Computed values

Fr2AuBr7 (I4/mmm)
functional: r2SCAN+rVV10
mean Bader basin volume (Fr): 46.1 Å³
mean Bader basin volume (Au): 19.4 Å³
mean Bader basin volume (Br): 35.9 Å³

LiPuO6P (#2)
functional: r2SCAN+U
mean Bader basin volume (Li): 3.3 Å³
mean Bader basin volume (Pu): 14.8 Å³
mean Bader basin volume (P): 2.8 Å³
mean Bader basin volume (O): 16.1 Å³

SnZnAgZr (#47)
functional: r²SCAN
mean Bader basin volume (Zr): 15.6 Å³
mean Bader basin volume (Ag): 20.4 Å³
mean Bader basin volume (Zn): 16.8 Å³
mean Bader basin volume (Sn): 23.5 Å³

In2CoMg6 (#189)
functional: r²SCAN
mean Bader basin volume (Mg): 8.1 Å³
mean Bader basin volume (Co): 46.9 Å³
mean Bader basin volume (In): 45.4 Å³

C28H26Cu2N6S4 (P-1)
functional: r2SCAN+rVV10
mean Bader basin volume (N): 15.6 Å³
mean Bader basin volume (H): 6.1 Å³
mean Bader basin volume (Cu): 13.6 Å³
mean Bader basin volume (C): 10.0 Å³
mean Bader basin volume (S): 27.9 Å³

Sc2RhB6 (Pbam)
functional: r²SCAN
mean Bader basin volume (Sc): 9.3 Å³
mean Bader basin volume (Rh): 14.2 Å³
mean Bader basin volume (B): 8.9 Å³

SnSb6Te10 (R-3m)
functional: r2SCAN+rVV10
mean Bader basin volume (Sn): 24.9 Å³
mean Bader basin volume (Sb): 25.9 Å³
mean Bader basin volume (Te): 37.5 Å³

BiLaO2S (#156)
functional: r²SCAN
mean Bader basin volume (La): 19.4 Å³
mean Bader basin volume (Bi): 19.4 Å³
mean Bader basin volume (O): 14.7 Å³
mean Bader basin volume (S): 27.9 Å³

Cu7P (#225)
functional: r²SCAN
mean Bader basin volume (Cu): 11.1 Å³
mean Bader basin volume (P): 14.9 Å³

AgPt2Ni (#166)
functional: r²SCAN
mean Bader basin volume (Ni): 10.4 Å³
mean Bader basin volume (Pt): 16.9 Å³
mean Bader basin volume (Ag): 14.9 Å³

C12H18Mn3N4O18 (P-1)
functional: r2SCAN+U+rVV10
mean Bader basin volume (N): 14.0 Å³
mean Bader basin volume (H): 2.2 Å³
mean Bader basin volume (Mn): 10.4 Å³
mean Bader basin volume (C): 6.6 Å³
mean Bader basin volume (O): 16.3 Å³

PuKP2S7 (#14)
functional: r²SCAN
mean Bader basin volume (K): 22.8 Å³
mean Bader basin volume (Pu): 20.5 Å³
mean Bader basin volume (P): 10.0 Å³
mean Bader basin volume (S): 30.1 Å³

Pt2Ca8Ge (#8)
functional: r²SCAN
mean Bader basin volume (Ca): 18.9 Å³
mean Bader basin volume (Pt): 60.8 Å³
mean Bader basin volume (Ge): 58.5 Å³

Al4Ga3AgLa2 (#115)
functional: r²SCAN
mean Bader basin volume (La): 23.4 Å³
mean Bader basin volume (Ag): 25.6 Å³
mean Bader basin volume (Ga): 27.2 Å³
mean Bader basin volume (Al): 12.8 Å³

SnPuTl2S4 (#10)
functional: r2SCAN+rVV10
mean Bader basin volume (Tl): 29.9 Å³
mean Bader basin volume (Pu): 19.5 Å³
mean Bader basin volume (Sn): 20.8 Å³
mean Bader basin volume (S): 27.5 Å³

CaTlI3 (#63)
functional: r2SCAN+rVV10
mean Bader basin volume (Tl): 32.4 Å³
mean Bader basin volume (Ca): 14.5 Å³
mean Bader basin volume (I): 49.2 Å³

Ir2Ca3Ge3 (#63)
functional: r²SCAN
mean Bader basin volume (Ca): 13.9 Å³
mean Bader basin volume (Ir): 27.4 Å³
mean Bader basin volume (Ge): 23.8 Å³

Pd5Sb2Se2 (#12)
functional: r²SCAN
mean Bader basin volume (Pd): 18.4 Å³
mean Bader basin volume (Sb): 21.1 Å³
mean Bader basin volume (Se): 23.1 Å³

Mg3EuGe3 (#63)
functional: r²SCAN
mean Bader basin volume (Eu): 21.9 Å³
mean Bader basin volume (Mg): 7.2 Å³
mean Bader basin volume (Ge): 37.6 Å³

TiSr2S8O28 (#14)
functional: r²SCAN
mean Bader basin volume (Sr): 17.0 Å³
mean Bader basin volume (Ti): 6.8 Å³
mean Bader basin volume (S): 3.8 Å³
mean Bader basin volume (O): 16.2 Å³

TiPd3Se4 (#215)
functional: r2SCAN+rVV10
mean Bader basin volume (Pd): 21.4 Å³
mean Bader basin volume (Ti): 10.0 Å³
mean Bader basin volume (Se): 28.9 Å³

NiY4Se2S (#10)
functional: r²SCAN
mean Bader basin volume (Y): 16.0 Å³
mean Bader basin volume (Ni): 29.1 Å³
mean Bader basin volume (Se): 31.8 Å³
mean Bader basin volume (S): 27.6 Å³

Y2NiIrAl4 (Amm2)
functional: r²SCAN
mean Bader basin volume (Y): 15.9 Å³
mean Bader basin volume (Ni): 27.0 Å³
mean Bader basin volume (Ir): 37.0 Å³
mean Bader basin volume (Al): 12.8 Å³

ZnNa3Rb3F8 (#166)
functional: r²SCAN
mean Bader basin volume (Rb): 23.5 Å³
mean Bader basin volume (Na): 8.6 Å³
mean Bader basin volume (Zn): 8.9 Å³
mean Bader basin volume (F): 16.7 Å³